Calculated properties

With r2SCAN shifted to the HSE06 gap, we obtain for RbZn(SO4)Cl (P21/c) a photon energy hν at the 1 per micron onset of direct absorption of 6.74 eV, a theoretical absorption onset energy minus bandgap of 0.17 eV, a photon energy hν at the 10 per micron onset of direct absorption of 7.70 eV, a coefficient of direct absorption for 589 nm light of 0.00 per μm and a theoretical maximum power conversion efficiency of a 0.5 μm thick solar cell from direct absorption of 0.0 %.
With r2SCAN, we obtain for Pd4PtAu (P4/mmm, tetragonal) an average spin moment per Pt atom including induced moments of 0.62 μB.